potassium palladium fluoride KPdF4 in P21/c by r²SCAN -> maximum atomic magnetic moment μ_max 0.54 μ_B, magnetization 0.00 T, energy of the lowest non-ferromagnetic order relative to the ferromagnetic state -28 meV per magnetic atom
La3Mn2Si2H5 in I4/mmm by r²SCAN -> net magnetization 0.0 Bohr magnetons per atom
AgPbO2 in R-3m by r²SCAN -> signed spin polarisation of the current (majority +, minority −) 0.0 %, smallest unscreened plasma frequency for any polarisation direction 3.65 eV, ω_p (maximum over directions) 4.19 eV, resistivity × mean free path (ρλ) 13.8 10⁻¹⁶ Ω m², ρ_0λ along the optimal transport axis 12.9 10⁻¹⁶ Ω m², resistivity times electron mean free path along the axis where the product is largest 16.0 10⁻¹⁶ Ω m²
rutile germanium dioxide in P42/mnm, +3% biaxial strain in (001), no Poisson relaxation by GGA-PBE -> computed smallest direct gap 0.774 eV; vs lab value: unstrained GeO2 (rutile, P42/mnm): band gap 4.6 eV
iron arsenide in P4/nmm by r²SCAN -> maximum atomic magnetic moment μ_max 2.84 μ_B, magnetization 0.00 T, absolute spin polarisation at the Fermi level 0.0 %, energy of the lowest non-ferromagnetic order relative to the ferromagnetic state -86.3 meV per magnetic atom; vs lab value: FeAs (MnP type, Pnma): ordered moment 0.51 μB (for Fe, double-helix order)
Mo3C2P in R32, +2% isotropic strain within the (0001) plane by PET-OMat-S (machine-learned potential) -> total energy per atom referenced to zero strain 12.95 meV atom⁻¹, average in-plane stress (tensile positive) 8.437 GPa
ZnSiN2 in R3m, -0.75% biaxial strain in the (0001) plane by HSE06@PBE -> computed band gap 2.2 eV
Hg6S3SeTe2 in P3m1 by Stillinger-Weber (force field) -> bulk modulus 53 GPa
CsThAu4 in P6/mmm by r2SCAN+rVV10 -> volume 28 Å³/atom
lithium manganese chloride LiMn2Cl6 in Fdd2 by r2SCAN+U -> maximum atomic magnetic moment μ_max 4.43 μ_B, magnetization 0.50 T, energy of the lowest non-ferromagnetic order relative to the ferromagnetic state 1.8 meV per magnetic atom
intermetallic K2TlBi in P63/mmc by GGA-PBE -> net magnetization 0.0 Bohr magnetons per atom
intermetallic Ni6CuAl in P4/mmm by r²SCAN -> theoretical density 8.47 g cm⁻³, energy above the convex hull of competing phases 38 meV atom⁻¹, crystal binding energy relative to isolated atoms 4.60 eV/atom, electronic DOS g(E_F) 0.68 per eV per atom
1T-platinum diselenide in P-3m1, ultrathin sheet, number of layers: 3 by optB88-vdW -> cleaving energy 0.5 J m-2
W3MoS4Te4 in Pm by vdW-DF-C09 (remark: doubtful: it includes the strain energy of another functional's geometry) -> ΔE_f -0.5 eV/atom
manganese iron carbide MnFeC in P2/m by r²SCAN -> net magnetization 1.5 Bohr magnetons per atom
barium orthotitanate in I4/mmm by r2SCAN+rVV10 -> net magnetization 0.0 Bohr magnetons per atom
lithium cyanamide in I4/mmm, uniaxial strain ε = -1% along [001] by GGA-PBEsol -> hole eff. mass (directional harmonic avg.) 1.106 m₀, G_VRH 14.10 GPa, aggregate Young's modulus Y (VRH) 38.81 GPa, C11 64.02 GPa, C12 32.16 GPa
intermetallic TiRuAgAl in I-4m2 by GGA-PBEsol -> lowest Γ-point phonon frequency excluding acoustic modes (imaginary reported as negative) 117.7 cm^-1
AgMo6Se2S6 in R-3 by r²SCAN -> volume 19 Å³/atom
intermetallic NaPt6Zn4In in P4/mmm by r²SCAN -> theoretical density 14.47 g cm⁻³, energy above the convex hull of competing phases 31 meV atom⁻¹, crystal binding energy relative to isolated atoms 4.19 eV/atom, electronic DOS g(E_F) 0.21 per eV per atom
thallium(I) orthovanadate in P63 by r²SCAN -> theoretical density 7.02 g cm⁻³, energy above the convex hull of competing phases -42 meV atom⁻¹, crystal binding energy relative to isolated atoms 4.47 eV/atom
NiZnGe in F-43m by r²SCAN -> CIELAB a* − b* 5
intermetallic Sc2OsTl in P4/mmm by r²SCAN -> theoretical density 10.19 g cm⁻³, crystal binding energy relative to isolated atoms 5.06 eV/atom, electronic DOS g(E_F) 0.31 per eV per atom
Zr2Cu3Be14 in R32 by r²SCAN -> volume 10 Å³/atom
GaAl3, (100) film, about 13 Å thick ({211} on the underlying cubic axes) by GGA-PBE -> unit-cell parameter a 2.909 Å, cell length b 7.050 Å, average distance from each atom to its closest neighbor 2.824 Å, thickness t measured between outermost atomic centres 12.37 Å
strontium lanthanum platinum silicide SrLa4PtSi4 in Cmcm by r²SCAN -> ΔE_f -0.8 eV/atom
zinc-blende indium phosphide, uniaxial strain ε = -1.2% along [110] by GGA-PBEsol -> Poisson's ratio (Hill) 0.297, longitudinal sound velocity v_l (polycrystalline) 4.821 km/s, polycrystalline shear wave velocity 2.591 km/s, elastic-constant Debye temperature T_D 293.8 K; vs lab value: InP (zincblende, F-43m): Poisson's ratio 0.37 (single crystal, 300 K, stress and strain within (111) plane, derived from measured elastic constants, ultrasound velocity); unstrained InP (F-43m): longitudinal speed of sound 5.16 km/s, transverse speed of sound 3.1 km/s; unstrained InP (zincblende, F-43m): Debye temperature 321 K (300 K)
dithallium tritelluride in C2/m by a learned potential, which relaxed it where DFT didn't -> volume from machine-learning force field relaxation without DFT refinement 33.40 Å³/atom, ML-potential formation energy at its own relaxed geometry -0.110 eV/atom, ΔE_hull from MLFF-only structural relaxation 71 meV atom⁻¹
intermetallic TiMo2 in P-3m1 by GGA-PBEsol -> electrical resistivity at 300 K 15 μΩ cm
lanthanum mercury iodide LaHgI5 in Cm by HSE06+D3 -> ΔE_f -1.1 eV/atom
rubidium actinium vanadium oxide RbAcV2O6 in P4/mmm by r2SCAN+U -> theoretical density 5.38 g cm⁻³
LiClO4·H2O in P1 by G0W0 with the Bethe-Salpeter equation (from r2SCAN) -> lowest zero-momentum exciton energy E_X (G0W0/BSE) 8.14 eV, computed electron–hole binding energy counted in the optical gap E_opt 2.28 eV